Computed values

r2SCAN+D4 gives W3O2Cl14 (space group P-1) a unit cell volume (Z = 1) of 470.6 Å³ and a volume per atom of 24.77 Å³. r2SCAN+rVV10 gives tin selenide (Sn2Se3) (space group P21/m) a unit cell volume of 269.6 Å³ and a number of atoms in the cell of 10. DFT-r2SCAN predicts that gadolinium indium oxide (GdIn2O4) (space group R3m) has a unit cell volume (hexagonal axes, 42 atoms) of 636.3 Å³. DFT-r2SCAN predicts that ZnAlON (space group P21/c) has a unit cell volume (16 atoms) of 183.4 Å³. SOGGA gives LaAg3In2 intermetallic (space group Cmmm) a unit cell volume (12 atoms) of 259.6 Å³. DFT-PBEsol gives scandium gold oxide (ScAuO2) (space group R-3m) a unit cell volume (hexagonal axes, Z = 3) of 162.0 Å³. SevenNet-0+D3(BJ) (machine-learned potential) gives SbAs7O12 (space group P1) a unit cell volume of 313.7 Å³, a number of formula units Z of 1 and a volume per atom of 15.69 Å³. DFT (LDA) predicts that barium indium oxide (BaInO3) (space group Pm-3m) has a unit cell volume (5 atoms) of 71.82 Å³. MACE-MPA-0 (machine-learned potential) predicts that Cd5SSeTe3 (space group R3m) has a unit cell volume (hexagonal axes) of 998.2 Å³, a number of formula units Z of 3 and a volume per atom of 33.27 Å³. DFT-PBEsol predicts that lanthanum rhodium silicide (LaRhSi) (space group P4/nmm) has a unit cell volume (Z = 2) of 122.3 Å³. DFT-r2SCAN predicts that NiAs-type NbS has a unit cell volume of 62.44 Å³ and a number of formula units Z of 2. DFT-r2SCAN gives L12 Pd3Sn a unit cell volume (Z = 1) of 64.35 Å³ and a volume per atom of 16.09 Å³.